monoclinic BaMnP2O7 (P2_1/c) by r²SCAN+U => Mn NQCC (absolute value) 54.1 MHz, maximum manganese nuclear quadrupole resonance (NQR) frequency 16.1 MHz
monoclinic TiNb2S6 (C2/m) by r²SCAN+rVV10 => Nb NQCC (absolute value) 50.4 MHz, maximum niobium nuclear quadrupole resonance (NQR) frequency 8.39 MHz
rhombohedral Rb2KAg3As2 (R-3m) by r²SCAN+rVV10 => As NQCC (absolute value) 27.3 MHz, maximum arsenic nuclear quadrupole resonance (NQR) frequency 13.7 MHz
tetragonal ScVGe (P4/nmm) by r2SCAN => V NQCC (absolute value) 1.64 MHz, maximum vanadium nuclear quadrupole resonance (NQR) frequency 0.352 MHz, electric field gradient Vzz at Ge -0.68 ×10²¹ V/m², EFG asymmetry (Ge) 0.00, Ge NQCC (absolute value) 3.25 MHz, maximum germanium nuclear quadrupole resonance (NQR) frequency 0.541 MHz
tetragonal Ca2Sc2Si2O (I4/mmm) by r2SCAN => O NQCC (absolute value) 0.356 MHz, maximum oxygen nuclear quadrupole resonance (NQR) frequency 0.107 MHz
Ba2CoGe2O7 (P-421m) by r²SCAN+U => Co NQCC (absolute value) 53.8 MHz, maximum cobalt nuclear quadrupole resonance (NQR) frequency 11.5 MHz, electric field gradient Vzz at Ge 8.74 ×10²¹ V/m², EFG asymmetry (Ge) 0.73, Ge NQCC (absolute value) 41.4 MHz, maximum germanium nuclear quadrupole resonance (NQR) frequency 6.60 MHz
monoclinic C16H16ClMnN2O3 (P2_1) by r²SCAN+rVV10 => Cl NQCC (absolute value) 11.8 MHz, maximum chlorine nuclear quadrupole resonance (NQR) frequency 5.93 MHz
triclinic K2CaPu3O12 (P-1) by r²SCAN+U => Ca NQCC (absolute value) 0.851 MHz, maximum calcium nuclear quadrupole resonance (NQR) frequency 0.178 MHz
CaRu2Ga2B (P4/mmm) by r2SCAN => Ru NQCC (absolute value) 89.1 MHz, maximum ruthenium nuclear quadrupole resonance (NQR) frequency 24.1 MHz, electric field gradient Vzz at Ga -2.14 ×10²¹ V/m², EFG asymmetry (Ga) 0.00, Ga NQCC (absolute value) 8.84 MHz, maximum gallium nuclear quadrupole resonance (NQR) frequency 4.42 MHz
MgSn3Br2Cl6 (C2/m) by r²SCAN+rVV10 => Br NQCC (absolute value) 130 MHz, maximum bromine nuclear quadrupole resonance (NQR) frequency 70.3 MHz
tetragonal NbVPt2 (P4/mmm) by r2SCAN => V NQCC (absolute value) 4.02 MHz, maximum vanadium nuclear quadrupole resonance (NQR) frequency 0.861 MHz
cubic Cs2NaEuF6 (Fm-3m) by r2SCAN => Na NQCC (absolute value) 0.098 MHz, maximum sodium nuclear quadrupole resonance (NQR) frequency 0.049 MHz, electric field gradient Vzz at F 1.25 ×10²¹ V/m², EFG asymmetry (F) 0.12
orthorhombic ScCoP (Pnma) by r2SCAN => Co NQCC (absolute value) 44.5 MHz, maximum cobalt nuclear quadrupole resonance (NQR) frequency 9.40 MHz, electric field gradient Vzz at P 2.09 ×10²¹ V/m², EFG asymmetry (P) 0.13
monoclinic Na2GaCrO4 (P2/m) by r²SCAN+U => Cr NQCC (absolute value) 3.31 MHz, maximum chromium nuclear quadrupole resonance (NQR) frequency 1.71 MHz
monoclinic Bi3ScMo2O12 (C2/c) by r2SCAN => Mo NQCC (absolute value) 2.44 MHz, maximum molybdenum nuclear quadrupole resonance (NQR) frequency 0.691 MHz
tetragonal TiPd5Al (P4/mmm) by r2SCAN => Al NQCC (absolute value) 1.47 MHz, maximum aluminum nuclear quadrupole resonance (NQR) frequency 0.441 MHz
NaMgCl3 (R-3) by r2SCAN => Mg NQCC (absolute value) 0.362 MHz, maximum magnesium nuclear quadrupole resonance (NQR) frequency 0.109 MHz, electric field gradient Vzz at Cl -5.16 ×10²¹ V/m², EFG asymmetry (Cl) 0.40, Cl NQCC (absolute value) 10.2 MHz, maximum chlorine nuclear quadrupole resonance (NQR) frequency 5.23 MHz
SrTiTeO6 (P312) by r2SCAN => Ti NQCC (absolute value) 9.93 MHz, maximum titanium nuclear quadrupole resonance (NQR) frequency 2.13 MHz, electric field gradient Vzz at Te 0.70 ×10²¹ V/m², EFG asymmetry (Te) 0.00, electric field gradient Vzz at O 9.07 ×10²¹ V/m², EFG asymmetry (O) 0.20
orthorhombic MgMnB14 (Imma) by r2SCAN => Mn NQCC (absolute value) 72.0 MHz, maximum manganese nuclear quadrupole resonance (NQR) frequency 19.4 MHz
Sc6TaO12 (R-3) by r2SCAN => Ta NQCC (absolute value) 1554 MHz, maximum tantalum nuclear quadrupole resonance (NQR) frequency 333 MHz
tetragonal TiTaMnCo (P4mm) by r2SCAN => Ta NQCC (absolute value) 490 MHz, maximum tantalum nuclear quadrupole resonance (NQR) frequency 105 MHz, electric field gradient Vzz at Mn 1.03 ×10²¹ V/m², EFG asymmetry (Mn) 0.00, Mn NQCC (absolute value) 8.24 MHz, maximum manganese nuclear quadrupole resonance (NQR) frequency 2.47 MHz
triclinic La2MgMoO6 (P-1) by r²SCAN+U => Mg NQCC (absolute value) 2.91 MHz, maximum magnesium nuclear quadrupole resonance (NQR) frequency 0.793 MHz, electric field gradient Vzz at Mo -10.3 ×10²¹ V/m², EFG asymmetry (Mo) 0.13, Mo NQCC (absolute value) 5.50 MHz, maximum molybdenum nuclear quadrupole resonance (NQR) frequency 1.64 MHz
Li2HgGa2Br6 (P-1) by r²SCAN+rVV10 => Ga NQCC (absolute value) 41.0 MHz, maximum gallium nuclear quadrupole resonance (NQR) frequency 21.2 MHz
tetragonal Fe4RhPd4 (I4/mmm) by r2SCAN => Pd NQCC (absolute value) 49.0 MHz, maximum palladium nuclear quadrupole resonance (NQR) frequency 14.5 MHz